DFT results

MnTaO₄ (P-1) by r²SCAN+U → net magnetisation 0.00 μB per formula unit
PbY4Te3 (I4/mmm) by r²SCAN+rVV10 → net magnetisation 0.00 μB per formula unit
Na₂TiN₂ (P4/nmm) by r²SCAN → net magnetisation 0.00 μB per formula unit
CoC₂N₂S₂ (C2/m) by LDA (remark: other calculations of this phase find no net moment) → net magnetisation 0.98 μB per formula unit
Mn₃Ga₄ (Immm) by GGA-PBEsol (remark: another spin order may be lower) → net magnetisation 7.36 μB per formula unit
K2TlBi2F10 (P4/m) by r²SCAN → net magnetisation 0.00 μB per formula unit
Li2FeV3O10 (Pm) by PBE+U (remark: another spin order may be lower) → net magnetisation 5.01 μB per formula unit
InGaTe₂ (R3m) by r²SCAN → net magnetisation 0.00 μB per formula unit
AgRh₂Ir₃As₄Te₈ (P-3) by r²SCAN+rVV10 → net magnetisation 0.00 μB per formula unit
ZnCr₂O₄ (Fd-3m) by SCAN (remark: in its own antiferromagnetic order) → net magnetisation 0.00 μB per formula unit
Na₃GdI₆ (C2) by r²SCAN+rVV10 (remark: the magnetic order is undecided) → net magnetisation 7.0 μB per formula unit
Na₂MnPa₂Se₆ (C2/m) by r²SCAN+rVV10 → net magnetisation 0.00 μB per formula unit
Mn₄FeCo₃Al₄ (I4mm) by N12 (remark: another spin order may be lower) → net magnetisation 6.54 μB per formula unit
Ba₂Cd₂P₂Te (R-3m) by r²SCAN+rVV10 → net magnetisation 0.00 μB per formula unit
LaBiTiO6 (P312) by GGA-PBE → net magnetisation 0.00 μB per formula unit
CuCrS₂ (P-3m1) by GGA-PBEsol (remark: another spin order may be lower) → net magnetisation 2.99 μB per formula unit
HfTi₃O₈ (Cm) by HSE06+D3 → net magnetisation 0.00 μB per formula unit
Co₅B₂ (C2/c) by r²SCAN (remark: another spin order may be lower) → net magnetisation 6.49 μB per formula unit
VAl₂Ge (P4/mmm) by GGA-PBE (remark: another spin order may be lower) → net magnetisation 1.31 μB per formula unit
MnCoNi (P3m1) by GGA-PBE (remark: another spin order may be lower) → net magnetisation 4.02 μB per formula unit
Ga₃Al₅O₁₂ (R3) by r²SCAN → net magnetisation 0.00 μB per formula unit
CoAgAl₂ (P4/mmm) by GGA-PBE (remark: other calculations of this phase find no net moment) → net magnetisation 0.57 μB per formula unit
CuZnAs (P4/nmm) by GGA-PBE → net magnetisation 0.00 μB per formula unit
CuGa₂AsTe₂ (I-4m2) by r²SCAN → net magnetisation 0.00 μB per formula unit
WTiS₃Te (P3m1) by LDA → net magnetisation 0.00 μB per formula unit
BaBrCl (F-43m) by r²SCAN+rVV10 → net magnetisation 0.00 μB per formula unit
LiFe₃O₆ (R3) by r²SCAN → net magnetisation 0.00 μB per formula unit
Sc₆Cd₂N (Fm-3m) by r²SCAN (remark: the magnetic order is undecided) → net magnetisation 0.70 μB per formula unit
YTiS₃ (Pnma) by r²SCAN+rVV10 → net magnetisation 1.0 μB per formula unit
TiWO₅ (P-1) by r²SCANh → net magnetisation 0.00 μB per formula unit
BiScTe₃ (R3m) by vdW-DF-cx → net magnetisation 0.00 μB per formula unit
Ag₂B₂TeS₃ (C2) by r²SCAN → net magnetisation 0.00 μB per formula unit